Calculated properties

crystal; symmetry; system; expt.; method; result
ordered CdTe0.5Se0.5; #8; -; -; DFT-PBEsol; "Grüneisen parameter at 300 K 0.363; molar heat capacity at constant pressure and 300 K 48.50 J/(mol K); third-law entropy at 298.15 K 91.66 J/(mol K)"
ErAu; #221; -; -; PBEsol, harmonic, at constant volume; isochoric heat capacity at T = 298 K from harmonic lattice dynamics (DFT-PBEsol) 49.2 J/(mol K)
Ca2BN2Cl; #166; -; -; PBEsol, harmonic, at constant volume; isochoric heat capacity at T = 298 K from harmonic lattice dynamics (DFT-PBEsol) 114.6 J/(mol K)
MgRh3SiB; P-62m; -; -; PBEsol, quasi-harmonic to first order, at constant pressure, with the electrons' part, if any; PBEsol specific heat at constant pressure at 300 K 133.8 J/(mol K)
AlB2-type TiB2; #191; -; Sommerfeld coefficient 1.08 mJ/(mol K²); PBEsol with the coupling to phonons; electronic specific heat coefficient γ 1.14 mJ/(mol K²)
K3Pd4Au11; P6/mmm; at: L; -; r²SCAN, harmonic; "r2SCAN ratio of the top to the bottom of the first phonon gap (1 if gapless) 1; vibrational zero-point energy at the r²SCAN level 19.1 meV atom⁻¹; vib. entropy (298 K, r2SCAN) 821 J/(mol K); frequency of the lowest-lying L-point phonon mode with the r²SCAN functional (negative if unstable) 15 1/cm"
Li4TcO5; #87; -; -; PBEsol, harmonic; "PBEsol first phonon gap edge ratio (upper/lower, 1 if gapless) 1.07; PBEsol zero-point energy 71.0 meV atom⁻¹; vibrational entropy at 298 K (PBEsol) 157 J/(mol K)"
ZrTiTc; #107; -; -; a learned potential, harmonic, on a structure that the potential relaxed and DFT didn't; "upper edge divided by lower edge of the lowest-frequency gap in the phonon spectrum computed with a machine-learning force field (1 without a gap) 1; vibrational zero-point energy calculated with a machine learning force field 31.0 meV atom⁻¹; vibrational entropy at 298 K by a learned potential 97.5 J/(mol K)"